First-principles data

- Ba2AuIn4Sn3 [#115]: r2SCAN meta-GGA theoretical fundamental gap including spin–orbit effects 0.00 eV
- Ba12Au6In [#204]: r2SCAN meta-GGA theoretical fundamental gap including spin–orbit effects 0.00 eV
- Hf2GaBi3 [P-4m2]: r2SCAN meta-GGA theoretical fundamental gap including spin–orbit effects 0.00 eV
- TaFe4Ru [F-43m]: r2SCAN meta-GGA theoretical fundamental gap including spin–orbit effects 0.00 eV
- La2Ag3AuGa4 [#115]: r2SCAN meta-GGA theoretical fundamental gap including spin–orbit effects 0.00 eV
- Sr3Pt2Ga4 [#12]: r2SCAN meta-GGA theoretical fundamental gap including spin–orbit effects 0.00 eV
- RhIr2Zn [#12]: r2SCAN meta-GGA theoretical fundamental gap including spin–orbit effects 0.00 eV
- Rb2CrNpSe4 [#10]: r²SCAN+rVV10 theoretical fundamental gap including spin–orbit effects 0.11 eV
- Ga2IrO6 [#58]: r2SCAN meta-GGA theoretical fundamental gap including spin–orbit effects 0.00 eV
- Y3Rh2IrZn3 [#189]: r2SCAN meta-GGA theoretical fundamental gap including spin–orbit effects 0.00 eV
- Mg4IrPt3 [#123]: r2SCAN meta-GGA theoretical fundamental gap including spin–orbit effects 0.00 eV
- Sr6RhAu [#12]: r²SCAN+rVV10 theoretical fundamental gap including spin–orbit effects 0.00 eV
- Sr2Ir2Si [#15]: r2SCAN meta-GGA theoretical fundamental gap including spin–orbit effects 0.00 eV
- Hf3Rh4In [#166]: r2SCAN meta-GGA theoretical fundamental gap including spin–orbit effects 0.00 eV
- HfVInC [P63mc]: r2SCAN meta-GGA theoretical fundamental gap including spin–orbit effects 0.00 eV
- CoIrCl6 [#1]: r²SCAN+U+rVV10 theoretical fundamental gap including spin–orbit effects 0.00 eV
- BaRhSn [#198]: r2SCAN meta-GGA theoretical fundamental gap including spin–orbit effects 0.00 eV
- TaFe2B2 [#11]: r2SCAN meta-GGA theoretical fundamental gap including spin–orbit effects 0.00 eV
- La6IrPt5 [#12]: r2SCAN meta-GGA theoretical fundamental gap including spin–orbit effects 0.00 eV
- Ba24In15SbP32 [#1]: HSEsol theoretical fundamental gap including spin–orbit effects 1.44 eV, E_hull (compound itself excluded from the hull) 19 meV/atom
- Rb4TlBr6 [P4/mnc]: r²SCAN+rVV10 theoretical fundamental gap including spin–orbit effects 0.00 eV
- Y3Sc3IrTe2 [#189]: r2SCAN meta-GGA theoretical fundamental gap including spin–orbit effects 0.00 eV
- EuHg2In [#225]: r2SCAN meta-GGA theoretical fundamental gap including spin–orbit effects 0.00 eV
- Sr4HfZr3O12 [#2]: HSE06 hybrid DFT theoretical fundamental gap including spin–orbit effects 5.39 eV